DFT results

Task: estimate the r²SCAN+rVV10 result for TiZr2S3Cl3 [No. 11].
Answer: formation energy per atom -1.86 eV atom⁻¹

Task: estimate the PBEsol+D3(BJ) result for AuNCO [No. 63] (remark: doubtful: it includes the strain energy of another functional's geometry).
Answer: formation energy per atom 0.42 eV atom⁻¹

Task: estimate the r²SCAN+rVV10 result for NbNaRb2Te4 [No. 121].
Answer: Rb-site Vzz -4.46 ×10²¹ V/m², ηQ(Rb) 0.99, magnitude of CQ(Rb) 14.4 MHz, highest ν_NQR(Rb) 8.30 MHz, Na-site Vzz -0.79 ×10²¹ V/m² and ηQ(Na) 0.00

Task: estimate the r2SCAN result for ordered Mg0.6Zn0.4O [No. 71] (at 2 GPa).
Answer: longest Zn–neighbour distance in the first coordination sphere 2.143 Å and ΔV/V -1.080 %

Task: estimate the r2SCAN result for Zn3Sr5 [No. 123].
Answer: unscreened plasma energy ħω_pl 3.8 eV, square root of the mean-square Fermi velocity 0.52 ×10⁶ m/s, N_↑(EF) + N_↓(EF) 0.71 per eV per atom, electron–phonon coupling constant λ 0.29, electron–phonon transport coupling constant λtr 0.34 and phonon energy at which the cumulative transport electron-phonon coupling reaches half its total 9.5 meV

Task: estimate the r²SCAN+rVV10 result for C3S2Cl4 [No. 14].
Answer: minimum C–C interatomic distance 1.39 Å, NN C–Cl separation 1.69 Å, NN C–S separation 1.70 Å and NN S–Cl separation 2.90 Å

Q: What does r²SCANh, of the electrons alone, at long wavelengths give for W3RaO10 [No. 14]?
A: The refractive index anisotropy (Δn) is 0.165 and the optical refractive index is 1.953.

Task: estimate the r²SCAN+U result for Mn2CsF6 [No. 74].
Answer: μ0M 0.70 T